[rev-vdW-DF2] BP (boron monophosphide) in P6_3/mmc, no. 194: conventional cell volume (4 atoms) = 69.02 Å³